Calculated properties

Calculations on H at an interstitial site (H_i) in SnAu2SrSe4 in No. 23 with HSE06 yield a (+1/-1) thermodynamic transition level above the valence band edge of 0.43 eV and a (+1/-1) thermodynamic transition level below the conduction band edge of 0.88 eV.

Calculations on Pnma Cr3C2(101) on C2/m BiS2(10-1) with r²SCAN+rVV10 with HSE06 band edges (remark: this method failed a lab check: a barrier's change between two metals on one substrate) yield an EF − Ev at the interface of 1.13 eV.

With r²SCAN+U, we obtain for TiVO4 in Pc a maximum local moment m_max of 0.75 μ_B, a saturation magnetic polarisation Js of 0.19 T and an E(lowest non-FM order) − E(FM) of 1 meV per magnetic atom.

With r²SCAN, we obtain for Ga8Cu3Mo2 in No. 220 (remark: metallic, and in good metals electrons carry most of the heat) a ratio of bulk to shear moduli (K/G) of 1.93, a longitudinal sound velocity vL of 5.16 km/s, a transverse sound velocity of 2.86 km/s, a mean acoustic wave velocity of 3.18 km/s, a Debye temperature of 375 K and a κph,min of 0.94 W/m-K.

Calculations on ZnZrMg2 in No. 47 with r²SCAN yield an atomic volume of 19.6 Å3/atom.

With r²SCAN, we obtain for In3Pd6Mn in No. 11 an average Bader charge of Mn of 0.85 e, an average Bader charge of Pd of -0.48 e and an average Bader charge of In of 0.68 e.

With derived from HSE06, and from the study of self-trapping (r²SCAN+rVV10, with the carrier's self-interaction removed), with any spin-orbit correction, we obtain for defect chalcopyrite Al2CdSe4 in No. 82 a computed energy gap, corrected for any spin-orbit coupling, minus the depth of the self-trapped hole (STH) state measured from the VBM of 2.12 eV.

Calculations on Bi2IrTi6 in No. 189 with r²SCAN yield an EFG tensor eigenvalue Vzz for Bi of 13.5 ×10²¹ V/m², a Bi-site field-gradient asymmetry parameter of 0.27, a magnitude of the Bi quadrupole coupling constant of 137 MHz and a highest Bi NQR frequency of 22.8 MHz.